First-principles data

Formula & Symmetry & Method & Result \\
\hline
AgIn & P-6m2 & DFT (r2SCAN) & unscreened Drude plasma energy 7.69 eV; minimum principal-axis bare plasma energy ħω_p,min 7.45 eV; ħω of the lowest plasmon 10.73 eV; plasmonic FOM (−Re ε/Im ε) at 633 nm 1.3; solar absorptance of an opaque sample 19 %; VLT (10 nm film) 19 % \\
LuZnSn2 & P4/nmm & DFT (r2SCAN) & unscreened Drude plasma energy 5.57 eV; minimum principal-axis bare plasma energy ħω_p,min 4.40 eV; ħω of the lowest plasmon 14.38 eV; solar absorptance of an opaque sample 37 %; VLT (10 nm film) 15 %; hyperbolic bandwidth 0.00 eV \\
PdAu4In2 & Cmmm & DFT (r2SCAN) & unscreened Drude plasma energy 5.97 eV; minimum principal-axis bare plasma energy ħω_p,min 5.48 eV; plasmonic FOM (−Re ε/Im ε) at 633 nm 0.69; solar absorptance of an opaque sample 29 %; VLT (10 nm film) 28 %; hyperbolic bandwidth 0.00 eV \\
Ba2Ga3Bi2 & C2/m & r2SCAN+rVV10 & unscreened Drude plasma energy 3.48 eV; minimum principal-axis bare plasma energy ħω_p,min 1.78 eV; ħω of the lowest plasmon 10.79 eV; solar absorptance of an opaque sample 51 %; VLT (10 nm film) 26 %; hyperbolic bandwidth 0.20 eV \\